Calculated properties

Hf2N2S in P-3m1 by MS2 → calculated E_g^dir 2.141 eV
UCo6Ge6 in P6/mmm, ε = +2.4% along [11-20], all other strain components zero by GGA-PBEsol → near-E_F spin polarization 28.64 %, highest spin moment of any atom 1.584 μB, strain energy E_s 6.810 meV per atom, uniaxial stress σ (positive in tension) 6.603 GPa
KBaYSi2O7 in P21/c, barium antisite on the potassium site by r2SCAN with HSE06 band edges (remark: further charges may be stable) → luminescence band width at 300 K for capture of a hole by the defect with charge 0 0.57 eV
CeAgTeSe in R-3m by r2SCAN+rVV10 → EFG tensor eigenvalue V_zz for Ag -0.87 ×10²¹ V/m², EFG asymmetry parameter η at the Ag site 0.00, EFG tensor eigenvalue V_zz for Te -1.72 ×10²¹ V/m², EFG asymmetry parameter η at the Te site 0.00, EFG tensor eigenvalue V_zz for Se -0.64 ×10²¹ V/m², EFG asymmetry parameter η at the Se site 0.04
Ti6IrC4 in Cmcm by r²SCAN → plasma energy 2.21 eV, rms Fermi velocity ⟨v_F²⟩^(1/2) 2.91 ×10⁵ m/s, product of resistivity and mean free path 32.3 ×10⁻¹⁶ Ω m², lowest free-carrier plasma energy 1.85 eV, maximum plasma frequency 2.74 eV, ρλ product along the best axis 22.3 ×10⁻¹⁶ Ω m²
C34H22N6O14Zn4 in P-1 by r2SCAN+rVV10 → calculated direct band gap 3.11 eV
orthorhombic silver thioarsenate (010) with a hexagonal Sr3GaN3 (0001) overlayer by r2SCAN+rVV10 → ideal work of separation (W_sep) 1.19 J/m2, shortest interfacial contact distance 1.76 Å, interface dipole Δ -2.47 eV
V4AuGaN2 in P-6m2 by r²SCAN → number of electrons in occupied 4p states per Ga atom 2.3, normalized first moment of the occupied Ga 4p projected density of states about E_F -3.54 eV, number of electrons in occupied 2p states per N atom 4.1, normalized first moment of the occupied N 2p projected density of states about E_F -6.55 eV
2H-LiNbS2 in P63/mmc, at 600 K by r²SCAN → median heat-carrier MFP 14 nm, median v_g (heat carriers) 3.3 km s⁻¹, median heat-carrier lifetime 5.1 ps
BaSrPd2P2 in P-3m1 by GGA-PBEsol → minimum optical phonon frequency ω_min at the Γ point (imaginary modes negative) 72.15 1/cm, phonon resistivity ρ_ph perpendicular to c at T = 300 K 24.35 micro-ohm cm, 300 K lattice-scattering resistivity along c 775.4 micro-ohm cm, electron-phonon coupling constant λ 0.603, electronic MFP λ_e (T = 300 K) 5.675 nm
Ag2In2STe3 in C2, P = 1.5 GPa by sX-LDA → mean atomic volume 29.6 Å3/atom
Ba3CaRhO6 in R-3c by r²SCAN → distance to the convex hull 0.0 meV per atom, cohesive energy per atom 5.31 eV per atom, ρ_calc 6.10 g/cm^3